At the r2SCAN level, the (100) BaGa2SiS6 surface (P1, #1) (remark: may be polar) shows a surface energy σ of 0.54 J m-2.
According to r2SCAN, the (11-1) InSi4P surface (C2, #5) (remark: may be polar) has a surface energy σ of 0.82 J m-2.
According to r2SCAN, the (100) NaSr3Sb2H surface (Immm, #71) (4.7 Å thick film) has a surface energy σ of 0.63 J m-2.
According to r2SCAN, the (100) Sc4Mg3Ni surface (P4/mmm, #123) (terminated by half a plane of Sc, with Mg3Ni beneath) has a surface energy σ of 1.39 J m-2.
At the HSE06 level, the (10-10) BaMgAu surface (P-62m, #189) (21.0 Å thick film) (remark: doubtful: it includes the strain energy of another functional's geometry) shows a surface energy σ of 0.56 J m-2.
According to r2SCAN, the (01-1) Na13Pb2 surface (P-1, #2) has a surface energy σ of 0.27 J m-2.
According to r2SCAN, the (10-11) holmium digallide surface (P6/mmm, #191) (Ga-terminated, with Ho beneath) has a surface energy σ of 1.14 J m-2.
At the r2SCAN level, the (001) Sr2NdRuO6 surface (Pc, #7) (remark: may be polar) shows a surface energy σ of 1.12 J m-2.
According to LDA, the (100) CaRhNiSi2 surface (I-4m2, #119) (5.9 Å thick film) (remark: doubtful: it includes the strain energy of another functional's geometry) has a surface energy σ of 1.72 J m-2.
According to r2SCAN+rVV10, the (001) scandium chromite surface (Pnma, #62) (10.0 Å thick film) (remark: not the ground state; doubtful: it includes the strain energy of another functional's geometry) has a surface energy σ of 2.17 J m-2.
At the r2SCAN level, the (331) TiFeRuSi surface (F-43m, #216) (spin-unpolarized) (remark: may be polar) shows a surface energy σ of 3.09 J m-2.
At the r2SCAN level, the (110) BaTeF6 surface (Fdd2, #43) (terminated by 2 F (out of 3 F), with half a plane of F, half a plane of Te, BaF, F, F, half a plane of F, F (out of 3 F) and 2 F beneath) shows a surface energy σ of 0.34 J m-2.
At the r2SCAN level, the (010) La2AgAuCd surface (Cmmm, #65) shows a surface energy σ of 0.91 J m-2.
According to PET-OMat-S (machine-learned potential), the (110) Hf3FeRh2 surface (P4/mmm, #123) (8.8 Å thick film) has a surface energy σ of 1.64 J m-2.
According to r2SCAN, the (101) K2VO2F3 surface (Pnma, #62) (terminated by 2 O, with K beneath) has a surface energy σ of 0.27 J m-2.
According to r2SCAN, the (211) surface of La7YAl8O24 (Pm-3m) has a surface energy σ of 2.07 J m-2.
According to r2SCAN+rVV10, the (310) PtTe4 surface (P4/m, #83) (remark: perhaps lowered by a distortion) has a surface energy σ of 0.28 J m-2.
At the r2SCAN level, the (10-12) HfNbMn3Ga surface (P6_3mc, #186) shows a surface energy σ of 2.26 J m-2.
At the r2SCAN level, the (11-21) La2RhGe3 surface (P6/mmm, #191) shows a surface energy σ of 1.11 J m-2.
According to LDA, the (01-12) Co2Ga3 surface (P-3m1, #164) (spin-unpolarized) has a surface energy σ of 1.84 J m-2.